First-principles data

Ge$_2$Si [P6$_3$/mmc] was studied in GFN1-xTB (tight binding), where its unit cell volume (Z = 2) equals 106.6 Å³ and its volume per atom equals 17.77 Å³.
Within DFT-PBE, Ag$_4$GeS$_4$ [I-4] is found to have a unit cell volume of 380.2 Å³ and a number of formula units Z of 2.
Hf$_3$Si$_2$ [P4/mbm] was studied in rev-vdW-DF2, where its unit cell volume equals 178.6 Å³ and its number of formula units Z equals 2.
Na2AgCuSe2 [P-6m2] was studied in PET-OMat-S (machine-learned potential), where its unit cell volume equals 132.8 Å³ and its number of formula units Z equals 1.
Within DFT-r2SCAN, CaVO$_3$ [C2/c] is found to have a unit cell volume of 520.4 Å³, a number of atoms in the cell of 40 and a volume per atom of 13.01 Å³.
Mg2In2S3Te2 [P-3m1] was studied in BEEF-vdW, where its unit cell volume (Z = 1) equals 252.0 Å³ and its volume per atom equals 28.00 Å³.
Within DFT-PBEsol, PbHg$_3$STe$_3$ [Pmm2] is found to have a unit cell volume (Z = 1) of 276.4 Å³.
ThAu$_2$Al$_2$ [P4/nmm] was studied in DFT-r2SCAN, where its unit cell volume (10 atoms) equals 201.2 Å³ and its volume per atom equals 20.12 Å³.
VSnS$_4$ [P2/m] was studied in PBE+D3(BJ) (remark: not the ground state), where its unit cell volume (6 atoms) equals 116.8 Å³ and its volume per atom equals 19.46 Å³.
orthorhombic GaVMgO4 [No. 74] was studied in DFT-PBEsol, where its unit cell volume equals 285.7 Å³, its number of atoms in the cell equals 28 and its volume per atom equals 10.20 Å³.
Al2SeS [P-6m2] was studied in PBE+D3(BJ), where its unit cell volume equals 182.7 Å³, its number of formula units Z equals 2 and its volume per atom equals 22.83 Å³.
Within DFT (LDA), ZrNiSi$_2$ [Pmn2$_1$] is found to have a unit cell volume of 109.4 Å³ and a number of formula units Z of 2.